compound; theory; remark; result; experiment
Au (001) on SiC (110) (zinc blende structure); r²SCAN+rVV10; this method failed its lab check; "work of separation 2.27 J/m²; work of adhesion (at most twice the metal's surface energy) 2.27 J/m²; contact angle 51 degrees"; Au on SiC: work of adhesion = 0.26 J/m² (1423 K, liquid metal)
kagome CoSn (0001)/hexagonal Ru (0001); r²SCAN+rVV10; -; "work of separation 5.28 J/m²; shortest distance across 2.54 Å; contact potential -0.386 eV"; -
P6/mmm LaCu2(0001) on R-3c Ti2O3(0001); r²SCAN+rVV10; -; "work of separation 1.95 J/m²; shortest distance across 2.38 Å; contact potential -0.778 eV"; -
rock-salt ThP (100)/cubic TiW (100) [bcc (100)]; r²SCAN+rVV10; -; "work of separation 2.46 J/m²; shortest distance across 2.50 Å; contact potential -0.94 eV"; -
bilayer TiSe3; r²SCAN+rVV10; this method failed a lab check: work of separation; work of separation 0.35 J/m²; -
Fm-3m Au(110) on Fd-3m Mg2GeO4(110), fit 2; r²SCAN+rVV10; this method failed a lab check: work of separation; work of separation 1.40 J/m²; -
tetragonal BaAu2O4 (101)/rhombohedral MgAl2Se4 (0001); r²SCAN+rVV10; -; "work of separation 0.61 J/m²; shortest distance across 1.78 Å; interface dipole -0.32 eV"; -
orthorhombic GeS (100)/rhombohedral Sb2Te3 (0001); r²SCAN+rVV10; -; "work of separation 0.33 J/m²; shortest distance across 3.58 Å; interface dipole 0.00 eV"; -
P63/mmc Hf3Al3C5(0001) on F-43m NiMnSb(100); r²SCAN+rVV10; -; "work of separation 3.49 J/m²; shortest distance across 2.10 Å; contact potential -0.69 eV"; -
orthorhombic Li2PdO2 (001)/tetragonal CdAs2 (110); r²SCAN+rVV10; -; "work of separation 0.803 J/m²; shortest distance across 2.26 Å; interface dipole -0.671 eV"; -
hexagonal SrTa4O11 (11-20)/cubic GaAs (110); r²SCAN+rVV10; -; "work of separation 0.647 J/m²; shortest distance across 1.95 Å; interface dipole -0.758 eV"; -
tetragonal BaSrTi2O6 (100) [perovskite (110)]/pyrochlore La2Zr2O7 (110); r²SCAN+rVV10; -; "work of separation 0.74 J/m²; shortest distance across 2.08 Å; interface dipole 0.68 eV"; -
fcc Rh (111)/hexagonal TaSi2 (0001); r²SCAN+rVV10; -; "work of separation 5.91 J/m²; shortest distance across 2.41 Å; contact potential 0.899 eV"; -
Fm-3m KCl(100) on Fm-3m Na2Te(111); r²SCAN+rVV10; -; "work of separation 0.319 J/m²; shortest distance across 2.73 Å; interface dipole -0.439 eV"; -
cubic GaP (100)/orthorhombic LaScO3 (100); r²SCAN+rVV10; -; "work of separation 1.01 J/m²; shortest distance across 1.89 Å; interface dipole 1.46 eV"; -
M'-GdTaO4 (001)/monoclinic AlGa3N4 (010) [wurtzite (11-20)]; r²SCAN+rVV10; -; "work of separation 2.65 J/m²; shortest distance across 1.78 Å; interface dipole 0.572 eV"; -
CuZn (110) on B-terminated ZrB2 (0001) (aluminium diboride type); r²SCAN+rVV10; -; "work of separation 3.77 J/m²; work of adhesion (at most twice the metal's surface energy) 3.23 J/m²; contact angle 0 degrees; spacing 1.84 Å"; -
orthorhombic NiGe (011)/tetragonal BaO2 (110); r²SCAN+rVV10; this method failed a lab check: work of separation; work of separation 1.34 J/m²; -
cubic GaN (110)/cubic YN (100); r²SCAN+rVV10; -; "work of separation 1.12 J/m²; shortest distance across 2.06 Å; interface dipole 1.48 eV"; -
P63/mmc Cd(0001) on P63/mmc Co(0001); r²SCAN+rVV10; -; "work of separation 2.09 J/m²; shortest distance across 2.71 Å; contact potential -1.15 eV"; -
Fm-3m Ca(111) on P63/mmc Cr2AlC(0001); r²SCAN+rVV10; -; "work of separation 2.37 J/m²; shortest distance across 2.83 Å; contact potential -1.52 eV"; -
P63/mmc Ti2AlC(0001) on I-42m Cu2CdGeSe4(103); r²SCAN+rVV10; this method failed a lab check: work of separation; work of separation 3.41 J/m²; -
Mg(0001) on ReB2(10−10) (rhenium diboride structure); r²SCAN+rVV10; -; "work of separation 3.15 J/m²; work of adhesion (at most twice the metal's surface energy) 1.33 J/m²; contact angle 0 degrees; spacing 1.97 Å"; -
monoclinic Ta2O5 (100)/hexagonal K3P (0001); r²SCAN+rVV10; -; "work of separation 0.61 J/m²; shortest distance across 2.64 Å; interface dipole 2.14 eV"; -
cubic YSe (100)/cubic GaSb (100); r²SCAN+rVV10; this method failed a lab check: work of separation; work of separation 0.975 J/m²; -
half-Heusler NbFeSb (110)/orthorhombic MgTe2O5 (001); r²SCAN+rVV10; -; "work of separation 2.38 J/m²; shortest distance across 1.83 Å; interface dipole 0.53 eV"; -
tetragonal K2HgO2 (101)/TiO2 (100) (P42/mnm); r²SCAN+rVV10; -; "work of separation 0.335 J/m²; shortest distance across 2.85 Å; interface dipole -2.15 eV"; -
cubic AlP (110)/hexagonal WSe2 (0001); r²SCAN+rVV10; -; "work of separation 0.241 J/m²; shortest distance across 3.43 Å; interface dipole 0.0583 eV"; -
trigonal CaMg2Sb2 (10-11)/monoclinic Nb2O5 (100); r²SCAN+rVV10; -; "work of separation 0.987 J/m²; shortest distance across 2.05 Å; interface dipole -0.951 eV"; -
orthorhombic InI (010)/cubic CaSe (100); r²SCAN+rVV10; -; "work of separation 0.36 J/m²; shortest distance across 3.35 Å; interface dipole 0.16 eV"; -
Fd-3m La2Zr2O7(110) on P2/c InNbO4(110); r²SCAN+rVV10; -; "work of separation 1.58 J/m²; shortest distance across 2.09 Å; interface dipole -1.14 eV"; -
orthorhombic AgCu2PS4 (110)/tetragonal ScVO4 (110); r²SCAN+rVV10; -; "work of separation 0.35 J/m²; shortest distance across 2.11 Å; interface dipole -0.04 eV"; -